Task: estimate the r²SCAN+rVV10 result for CuAu-ordered GaP0.5As0.5 (P-4m2).
Answer: unit cell volume (4 atoms) 85.15 Å³ and volume per atom 21.29 Å³